With DFT (PBEsol), we obtain for LuBi₂O₄Cl [P4/mmm, #123] (in the unit cell of SmBi₂O₄Cl) a wavenumber of the lowest-lying optical phonon at the Brillouin zone centre (negative if imaginary) of 52.50 1/cm.